crystal  symmetry  theory  result
RbKZnPb  Amm2  HSE06  calculated energy band gap 0.42 eV
La2CoAuC  P4/mmm  r²SCAN  mean Bader basin volume V<sub>Bader</sub> of La 21.8 Å³; mean Bader basin volume V<sub>Bader</sub> of Co 17.5 Å³; mean Bader basin volume V<sub>Bader</sub> of Au 30.9 Å³; mean Bader basin volume V<sub>Bader</sub> of C 13.9 Å³
Ti<sub>2</sub>Pd<sub>2</sub>Ag<sub>2</sub>InAl  P-4m2  r²SCAN  incompressibility 135 GPa
Pb<sub>2</sub>Cu(PO<sub>4</sub>)<sub>2</sub>  C2/m  r²SCAN  E<sub>hull</sub> 1 meV/atom; cohesive energy of the solid 4.94 eV atom⁻¹; theoretical density 5.80 g cm⁻³; heat of formation with spin-orbit effects included -1.882 eV atom⁻¹